Y2PtAgGa4 [Amm2, no. 38]
functional: DFT (r2SCAN)
density of states at the Fermi level: 0.26 per eV per atom

CoCuAl2 [Fm-3m]
functional: optB88-vdW
mean atomic volume: 12.6 Å^3/atom

Mg3N2 (magnesium nitride) [R-3c, no. 167], (01-12) surface plane, terminated by Mg over N, from the bulk band edges
functional: DFT (r2SCAN)
surface ionization energy: 4.38 eV

Ca2ScAlS5 [Cmc21, no. 36]
functional: DFT (r2SCAN)
average Ca Bader charge: 1.55 e
average Sc Bader charge: 1.87 e
average Al Bader charge: 2.35 e
average S Bader charge: -1.47 e

P41212 SiO2(100) on Pm-3m BaSnO3(110)
functional: r²SCAN+rVV10
shortest film–substrate distance: 1.62 Å
interfacial dipole shift: 1.77 eV

YCoP [P63/mmc, no. 194]
functional: DFT (r2SCAN)
bare Drude plasma energy: 4.28 eV
minimum Drude plasma frequency over polarization directions: 1.76 eV
first (lowest) plasmon energy: 17.35 eV
quasi-static Q_LSPR (−ε1/ε2) at 633 nm: 0.46
αs (opaque sample): 43 %
daylight transmittance of a 10 nm film: 43 %

ordered AlSI0.5Cl0.5 [Cm, no. 8]
functional: r²SCAN+rVV10
average electron effective mass: 0.56 m₀

D88 pentatitanium trisilicide
functional: DFT (r2SCAN)
CIELAB lightness: 79
a* coordinate in CIELAB color space: 1
CIELAB b*: 6
C* (CIELAB color): 6

Ca2Au5Zn5 [Pmmm, no. 47]
functional: DFT (r2SCAN)
bare Drude plasma energy: 6.40 eV
minimum Drude plasma frequency over polarization directions: 5.47 eV
first (lowest) plasmon energy: 8.03 eV
quasi-static Q_LSPR (−ε1/ε2) at 633 nm: 1.5
αs (opaque sample): 23 %
daylight transmittance of a 10 nm film: 40 %

anti-ReO3 copper(I) nitride
functional: HSEsol
calculated max. energy gap near EF: 0.800 eV
calculated energy gap between occupied and unoccupied states: 0.800 eV
experiment: band gap = 1.75 eV

LaIrPN [P4/nmm, no. 129]
functional: DFT (r2SCAN)
principal component of the electric field gradient at the nitrogen site: 1.72 ×10²¹ V/m²
EFG asymmetry parameter η at the N site: 0.00
absolute value of the nuclear quadrupole coupling constant of nitrogen: 0.852 MHz
N NQR frequency ν_NQR (highest line): 0.639 MHz

amorphous Ge0.32Sb0.16Te0.21Se0.31
functional: r²SCAN+rVV10
remark: a learned potential made the glass
specific mass: 5.25 g cm⁻³

RuSiON5H12F7 [Pc, no. 7]
functional: r²SCAN+SOC
hole-band spin splitting: 0.00 meV
spin splitting ΔCB: 8 meV

Dy2O3 (dysprosia) [P-3m1, no. 164], N-for-O substitution, site at 0 0 0, multiplicity 1, Wyckoff letter a
functional: hybrid DFT (HSE06)
remark: 4f levels left out
charge-state transition level (0/-) referenced to the VBM: 2.06 eV
charge-state transition level (0/-) under the CBM: 3.69 eV

Ti4Mn3Fe [P4/mmm, no. 123], ε_biax = +2% in the (100) plane
functional: r²SCAN-L
DOS within ~0.2 eV of EF: 1.028 states/eV per atom

C12H8AgF3N2O4S [P-1]
functional: r²SCAN+rVV10
average Ag Bader charge: 0.67 e
average C Bader charge: 0.41 e
average O Bader charge: -1.33 e
average N Bader charge: -1.29 e
average H Bader charge: 0.11 e
average S Bader charge: 3.50 e

BaMg3In9 [C2/m, no. 12]
functional: DFT (r2SCAN)
shortest Mg–In bond length: 3.01 Å
nearest-neighbour In–In distance: 3.10 Å
shortest Ba–In bond length: 3.68 Å

Sn3PO4F3 [P1, no. 1], N-for-O substitution (1-fold site), substituted fraction x = 1/12
functional: SCAN+rVV10
remark: doubtful: it includes the strain energy of another functional's geometry
substitution energy E_sub: 4.44 eV

LaPdAl6 [P4/mmm]
functional: DFT (r2SCAN)
elastic shear modulus: 52.8 GPa
modulus of elasticity: 133 GPa
Poisson's ratio ν: 0.26
volumetric mass density: 4.33 g cm⁻³
incompressibility K: 90.2 GPa
AU: 0.18

C2H12FFeN6O8S2 [C2/c, no. 15]
functional: r²SCAN+rVV10
average F Bader charge: -0.73 e

Au2CuSn [Fm-3m]
functional: DFT-PBEsol
lowest zone-center optical phonon frequency (negative if imaginary): 81.14 cm⁻¹

FePb4 [P4/mcc, no. 124], keeping the FeSn4 lattice
functional: DFT-PBEsol
average nearest-neighbour interatomic distance: 2.714 Å
⟨dNN⟩ (Pb site, 2-fold coordination): 2.714 Å

KBiCdCl6 [P-31c]
functional: r²SCAN shifted to the HSE06 gap+SOC
E_onset (direct absorption, α = 1/μm): 3.98 eV
calculated absorption edge offset above Eg: 0.03 eV
E_onset (direct absorption, α = 10/μm): 3.98 eV
direct absorption coefficient at 589 nm: 0.00 per μm
theoretical maximum power conversion efficiency of a 0.5 μm thick solar cell from direct absorption: 0.0 %

Fe2Pd3Ni3 [Pmmm, no. 47], -3% biaxial (001) strain at constant perpendicular cell length
functional: vdW-DF
DOS within ~0.2 eV of EF: 0.771 states/eV per atom
DOS spin polarization near EF: -62.55 %
maximum spin magnetic moment on a single atom: 3.048 μB